Computed values

Sr3PoSe2 (space group P-3m1)
functional: HSE06 hybrid DFT
computed energy band gap: 2.1 eV

Ba3Ga4O9 (space group P-1), (001) surface, ending in Ga over 3 O, Ba and BaGaO, from the bulk band edges
functional: r2SCAN meta-GGA
surface ionization potential (IP): 5.7 eV

Cr (space group Im-3m)
functional: r2SCAN meta-GGA
unscreened free-carrier plasma energy ħω_p: 1.98 eV
lowest plasmon frequency: 11.59 eV
opaque-surface solar absorptance α_sol: 47 %
luminous transmittance of a 10 nm thick film: 19 %
average imaginary part of the interband relative permittivity (800–2500 nm): 21

GeAsTe3 (space group P-31m)
functional: r2SCAN+rVV10
computed energy band gap: 0.4 eV

Zr3RuIr2Ga3 (space group P-62m)
functional: r2SCAN meta-GGA
optical absorption per unit volume of a small spherical particle in water between 400 and 700 nm: 8.0 μm²/μm³
optical absorption per unit volume of a small spherical particle in water between 700 and 1350 nm: 6.2 μm²/μm³

Mg3STe2 (space group P-3m1), -1% (10-10) biaxial strain
functional: r2SCAN meta-GGA
lowest optical-branch frequency at the BZ center (negative for an imaginary mode): 68.34 cm^-1

Ta4Nb4Mo, (110) film, about 14 Å thick (on the ordered crystal's own axes), with V for the outermost Nb
functional: HSE06 hybrid DFT
computed energy band gap: 0.0 eV

Nb2Fe3Si (space group P63/mmc), Mo substituting for Fe, 1 in 18
functional: PBEsol+DMFT
maximum long-time d-shell magnetic moment in the paramagnetic phase: 0.944 μ_B
max. instantaneous d moment: 1.957 μ_B

CuGeAsTe(1 1 0) (space group I212121)
functional: r2SCAN meta-GGA
adsorption energy of intact CH4 (r²SCAN): -0.07 eV

TiMo7 (space group P4/mmm)
functional: r2SCAN meta-GGA
lowest optical-branch frequency at the BZ center (negative for an imaginary mode): 153.2 cm^-1

ordered YIn0.25Ga0.75Al2 (space group I4/mmm)
functional: MACE-MPA-0 (machine-learned potential)
incompressibility: 66 GPa

Mg2Ni2RuZn5 (space group P4/mbm)
functional: r2SCAN meta-GGA
mean Bader atomic volume of magnesium: 5.8 Å3
mean Bader atomic volume of nickel: 16.2 Å3
mean Bader atomic volume of ruthenium: 20.5 Å3
mean Bader atomic volume of zinc: 15.3 Å3

YPd9Ga2 (space group P4/mmm)
functional: r2SCAN meta-GGA
shear modulus G: 46.4 GPa
E-modulus: 127 GPa
negative ratio of transverse to axial strain: 0.37
mass density: 10.6 g/cm^3
bulk modulus (K): 160 GPa
Ranganathan–Ostoja-Starzewski anisotropy index: 1.5

SmY3O6 (space group Ia-3)
functional: HSE06 hybrid DFT
remark: 4f levels left out
computed direct gap Eg^dir: 5.59 eV
computed Eg^SOC: 5.54 eV

SrPdAlSi2 (space group I-4m2)
functional: r2SCAN meta-GGA
remark: metallic, and in good metals electrons carry most of the heat
κel at 300 K from the Wiedemann–Franz relation: 35 W/mK
B/G: 1.66
longitudinal sound velocity: 5.86 km/s
transverse acoustic velocity: 3.39 km/s
average sound velocity: 3.76 km/s
characteristic Debye temperature Θ: 422 K
amorphous limit of the lattice thermal conductivity: 1.0 W/mK

C6H6AgLiN4 (space group P21/c)
functional: r2SCAN+rVV10
m*_DOS (electrons): 2.4 m0
effective density of states in the conduction band at 300 K: 9.2e+19 cm^-3
gap to the next-higher conduction band: 0.00 eV
mh*: 2.5 m0
hole density-of-states effective mass: 5.5 m0
effective density of states in the valence band at 300 K: 3.3e+20 cm^-3

LaCo2As2 (space group I4/mmm)
functional: r2SCAN meta-GGA
avg. Bader charge (La): 1.53 e
avg. Bader charge (Co): 0.01 e
avg. Bader charge (As): -0.77 e

LuTiO3I (space group C2/m)
functional: r2SCAN+rVV10
energy above hull (E_hull): 19 meV atom⁻¹
E_coh: 6.40 eV per atom
mass density: 5.97 g/cm^3
SOC-corrected formation energy: -3.141 eV per atom

FeNiP6 (space group C2/m)
functional: r2SCAN meta-GGA
density of states at the Fermi energy: 0.039 per eV per atom

a-Zr–O (33.3 at.% Zr and 66.7 at.% O), Br_i center, mean across sites
functional: HSE06 hybrid DFT
remark: this method missed its lab check; a learned potential made the glass; only 3 of 6 sites gave a value
vertical CTL (+1 → 0) vs. VBM: 5.02 eV
+1 → 0 charge transition level below the conduction band bottom, atoms fixed in the relaxed structure of charge state +1: 0.14 eV

junction between LaAl0.75Y0.25O3 and KNbO3 (substrate: LaAl0.75Y0.25O3(001))
functional: a dielectric-dependent hybrid with spin–orbit coupling
remark: this method failed a lab check: barrier for electrons
conduction band offset of KNbO3 with respect to LaAl0.75Y0.25O3: -3.413 eV

Sr3CrTi2O9 (space group C2/m)
functional: r2SCAN+U
electron band mass: 0.85 m0

Tl2Ce2US6 (space group C2/m)
functional: r2SCAN+rVV10
energy above hull (E_hull): 74 meV atom⁻¹
E_coh: 5.11 eV per atom
mass density: 5.66 g/cm^3
SOC-corrected formation energy: -1.643 eV per atom

Ba3ZnO4 (space group R-3c)
functional: HSE06 hybrid DFT
formation energy from the elements: -2.3 eV per atom